Task: estimate the DFT-HSE06 result for AgInSnO4 in I-4.
Answer: conventional cell volume 261.1 Å³ and number of formula units Z 2

Task: estimate the DFT-PBE result for MoCo in R-3m (remark: not the ground state).
Answer: conventional cell volume (hexagonal axes) 79.98 Å³, number of atoms in the cell 6 and volume per atom 13.33 Å³

Q: What does DFT-PBE give for VNF in P42/m?
A: The conventional cell volume (12 atoms) is 131.6 Å³ and the volume per atom is 10.97 Å³.

Task: estimate the r2SCAN+SOC result for RuAl2 in P4/mmm.
Answer: conventional cell volume 50.00 Å³, number of formula units Z 1 and volume per atom 16.67 Å³